intermetallic Ni<sub>5</sub>Cu<sub>2</sub>Ga<sub>2</sub> (space group C2/m)
functional: r2SCAN
formation energy: -0.2 eV atom⁻¹

intermetallic Ir<sub>2</sub>CoAl<sub>3</sub> (space group P4/mmm)
functional: r2SCAN
formation energy: -0.9 eV atom⁻¹

B<sub>4</sub>C (space group Cm)
functional: r2SCAN
formation energy: -0.1 eV atom⁻¹
observed: B4C (R-3m): formation enthalpy -71.13 kJ/mol (298 K)

CdPb<sub>2</sub>STe<sub>2</sub> (space group P-3m1)
functional: vdW-DF-cx
remark: doubtful: it includes the strain energy of another functional's geometry
formation energy: -0.5 eV atom⁻¹

intermetallic CaY<sub>3</sub>Pd<sub>12</sub> (space group P4/mmm)
functional: r2SCAN
formation energy: -0.8 eV atom⁻¹

VK<sub>2</sub>OF<sub>5</sub> (space group Cm)
functional: r2SCAN
formation energy: -3.0 eV atom⁻¹

HfRuGe (space group P-6m2)
functional: MACE-MPA-0 (machine-learned potential)
formation energy: -0.6 eV atom⁻¹

W2Nb2C3 (space group C2/m)
functional: MACE-MPA-0 (machine-learned potential)
formation energy: -0.3 eV atom⁻¹

CdPb<sub>4</sub>S<sub>4</sub>Se (space group R3m)
functional: PBEsol
formation energy: -0.5 eV atom⁻¹

SrY2Se3 (space group P-3m1)
functional: r2SCAN+rVV10
formation energy: -2.1 eV atom⁻¹

SrGeN (space group P4/nmm)
functional: r2SCAN
formation energy: -0.7 eV atom⁻¹

La<sub>2</sub>NiSi<sub>3</sub> (lanthanum nickel silicide) (space group Fmmm)
functional: r2SCAN
formation energy: -0.9 eV atom⁻¹

Al4NPAs2 (space group P3m1)
functional: HSE06
remark: doubtful: it includes the strain energy of another functional's geometry
formation energy: -0.6 eV atom⁻¹

HfTaAl2 (space group Cmmm)
functional: rev-vdW-DF2
remark: doubtful: it includes the strain energy of another functional's geometry
formation energy: -0.3 eV atom⁻¹

Ag3O (space group P-31m)
functional: r2SCAN
formation energy: -0.1 eV atom⁻¹

Fr<sub>2</sub>PtF<sub>5</sub> (francium platinum fluoride) (space group P4/mmm)
functional: PBEsol
formation energy: -2.1 eV atom⁻¹

MoNi3 (space group Pm-3n)
functional: LAK
remark: doubtful: it includes the strain energy of another functional's geometry
formation energy: 0.1 eV atom⁻¹

intermetallic Ni<sub>2</sub>RhAl<sub>3</sub> (space group P4/mmm)
functional: r2SCAN
formation energy: -0.8 eV atom⁻¹

intermetallic LaAg<sub>4</sub>Zn (space group Cmmm)
functional: SCAN+rVV10
formation energy: -0.2 eV atom⁻¹

Ga<sub>4</sub>Zn<sub>3</sub>CuBa<sub>16</sub>N<sub>16</sub> (space group Imm2)
functional: optB86b-vdW
formation energy: -0.6 eV atom⁻¹

TiSe<sub>2</sub> (titanium selenide) (space group Pnma)
functional: PET-MAD-S 1.6 (machine-learned potential)
remark: doubtful: it includes the strain energy of another functional's geometry
formation energy: -1.2 eV atom⁻¹

LaSeCl (space group Pnma)
functional: MACE-MPA-0 (machine-learned potential)
formation energy: -2.3 eV atom⁻¹

intermetallic PuPt (space group Cmcm)
functional: r2SCAN
formation energy: -1.1 eV atom⁻¹

intermetallic Pt<sub>8</sub>GaAl<sub>2</sub> (space group Immm)
functional: r2SCAN
formation energy: -0.6 eV atom⁻¹

ZnNi2WO6 (space group R3)
functional: r2SCAN+U
formation energy: -1.7 eV atom⁻¹

YZrB<sub>4</sub> (yttrium zirconium boride) (space group P6/mmm)
functional: r2SCAN
formation energy: -0.9 eV atom⁻¹

La<sub>2</sub>PdSi (lanthanum palladium silicide) (space group P2<sub>1</sub>/m)
functional: r2SCAN
formation energy: -0.8 eV atom⁻¹

P<sub>3</sub>N<sub>3</sub>Br<sub>3</sub>F<sub>3</sub> (space group Cmc2<sub>1</sub>)
functional: r2SCAN+rVV10
formation energy: -1.2 eV atom⁻¹

Ba2AgZrS5 (space group Cmc21)
functional: r2SCAN+rVV10
formation energy: -1.7 eV atom⁻¹

AsTeSe<sub>4</sub> (space group C2/m)
functional: r2SCAN+rVV10
formation energy: 0.0 eV atom⁻¹

chalcopyrite InLiSe<sub>2</sub>
functional: r2SCAN
formation energy: -1.1 eV atom⁻¹

CrNiB (chromium nickel boride) (space group C2/m)
functional: r2SCAN
formation energy: -0.3 eV atom⁻¹